1. hexagonal RhZnIn2 (space group #194): r²SCAN ħω_p 5.20 eV, r.m.s. Fermi speed 9.51 ×10⁵ m/s, ρλ 17.5 ×10⁻¹⁶ Ω m², minimum plasma energy ħω_p 3.94 eV, maximum plasma energy ħω_p 5.72 eV, figure of merit ρλ along the optimal transport axis 14.5 ×10⁻¹⁶ Ω m²
2. monoclinic Sr3Mg2Pd4 (space group #12): r²SCAN ħω_p 4.06 eV, r.m.s. Fermi speed 5.85 ×10⁵ m/s, ρλ 18.9 ×10⁻¹⁶ Ω m², minimum plasma energy ħω_p 3.37 eV, maximum plasma energy ħω_p 4.36 eV, figure of merit ρλ along the optimal transport axis 16.2 ×10⁻¹⁶ Ω m²
3. orthorhombic Ni2RuPt3 (space group #65): r²SCAN ħω_p 4.09 eV, r.m.s. Fermi speed 2.87 ×10⁵ m/s, ρλ 9.39 ×10⁻¹⁶ Ω m², minimum plasma energy ħω_p 3.95 eV, maximum plasma energy ħω_p 4.16 eV, figure of merit ρλ along the optimal transport axis 8.95 ×10⁻¹⁶ Ω m²
4. TaNi4Au (space group F-43m): r²SCAN ħω_p 2.86 eV, r.m.s. Fermi speed 2.46 ×10⁵ m/s, ρλ 15.9 ×10⁻¹⁶ Ω m²
5. orthorhombic HfTa4B6 (space group #65): r²SCAN ħω_p 4.25 eV, r.m.s. Fermi speed 7.14 ×10⁵ m/s, ρλ 20.3 ×10⁻¹⁶ Ω m², minimum plasma energy ħω_p 4.03 eV, maximum plasma energy ħω_p 4.63 eV, figure of merit ρλ along the optimal transport axis 16.9 ×10⁻¹⁶ Ω m²
6. orthorhombic RuI2Cl (space group #38): r2SCAN+rVV10 ħω_p 0.26 eV, r.m.s. Fermi speed 1.12 ×10⁵ m/s, ρλ 976 ×10⁻¹⁶ Ω m², minimum plasma energy ħω_p 0.25 eV, maximum plasma energy ħω_p 0.29 eV, figure of merit ρλ along the optimal transport axis 833 ×10⁻¹⁶ Ω m²
7. orthorhombic Ru3IrGa4 (space group #47): r²SCAN ħω_p 6.32 eV, r.m.s. Fermi speed 5.34 ×10⁵ m/s, ρλ 8.37 ×10⁻¹⁶ Ω m², minimum plasma energy ħω_p 5.60 eV, maximum plasma energy ħω_p 6.73 eV, figure of merit ρλ along the optimal transport axis 6.67 ×10⁻¹⁶ Ω m²
8. orthorhombic CaLaPd2In4 (space group #38): r²SCAN ħω_p 3.60 eV, r.m.s. Fermi speed 5.12 ×10⁵ m/s, ρλ 20.8 ×10⁻¹⁶ Ω m², minimum plasma energy ħω_p 3.45 eV, maximum plasma energy ħω_p 3.70 eV, figure of merit ρλ along the optimal transport axis 20.0 ×10⁻¹⁶ Ω m²
9. orthorhombic Ni14IrGa (space group #38): r²SCAN ħω_p 4.03 eV, r.m.s. Fermi speed 2.45 ×10⁵ m/s, ρλ 9.63 ×10⁻¹⁶ Ω m², minimum plasma energy ħω_p 3.66 eV, maximum plasma energy ħω_p 4.50 eV, figure of merit ρλ along the optimal transport axis 8.60 ×10⁻¹⁶ Ω m²
10. tetragonal LaRhPtAs2 (space group #129): r²SCAN ħω_p 3.20 eV, r.m.s. Fermi speed 5.31 ×10⁵ m/s, ρλ 27.9 ×10⁻¹⁶ Ω m², minimum plasma energy ħω_p 2.54 eV, maximum plasma energy ħω_p 3.48 eV, figure of merit ρλ along the optimal transport axis 22.9 ×10⁻¹⁶ Ω m²
11. orthorhombic Sr4Pt3Ga (space group #25): r²SCAN ħω_p 3.08 eV, r.m.s. Fermi speed 5.28 ×10⁵ m/s, ρλ 29.6 ×10⁻¹⁶ Ω m², minimum plasma energy ħω_p 1.79 eV, maximum plasma energy ħω_p 3.86 eV, figure of merit ρλ along the optimal transport axis 19.6 ×10⁻¹⁶ Ω m²
12. Zr3SnP (space group Cmcm): r²SCAN ħω_p 2.82 eV, r.m.s. Fermi speed 3.29 ×10⁵ m/s, ρλ 21.8 ×10⁻¹⁶ Ω m², minimum plasma energy ħω_p 2.28 eV, maximum plasma energy ħω_p 3.46 eV, figure of merit ρλ along the optimal transport axis 15.3 ×10⁻¹⁶ Ω m²
13. tetragonal YRh2Ge (space group #139): r²SCAN ħω_p 4.79 eV, r.m.s. Fermi speed 7.35 ×10⁵ m/s, ρλ 16.1 ×10⁻¹⁶ Ω m², minimum plasma energy ħω_p 2.34 eV, maximum plasma energy ħω_p 7.61 eV, figure of merit ρλ along the optimal transport axis 6.43 ×10⁻¹⁶ Ω m²
14. CrPN3 (space group Amm2): r²SCAN ħω_p 1.06 eV, r.m.s. Fermi speed 1.59 ×10⁵ m/s, ρλ 78.8 ×10⁻¹⁶ Ω m², minimum plasma energy ħω_p 0.79 eV, maximum plasma energy ħω_p 1.21 eV, figure of merit ρλ along the optimal transport axis 63.7 ×10⁻¹⁶ Ω m²
15. cubic Sr2MgNbO6 (space group #225): r²SCAN ħω_p 2.02 eV, r.m.s. Fermi speed 2.58 ×10⁵ m/s, ρλ 31.8 ×10⁻¹⁶ Ω m², spin polarization of the current -100 %
16. cubic MgAgAuAl (space group #216): r²SCAN ħω_p 7.85 eV, r.m.s. Fermi speed 13.2 ×10⁵ m/s, ρλ 10.9 ×10⁻¹⁶ Ω m²